Calculated properties

## Mn2FeRu [P4/mmm]
r²SCAN results
unit-cell volume (Z = 1): 53.20 Å³

## SrPbFeNbO6 [#216]
PBEsol results
remark: not the ground state; doubtful: two programs disagree under PBEsol
unit-cell volume: 498.2 Å³
number of formula units Z: 4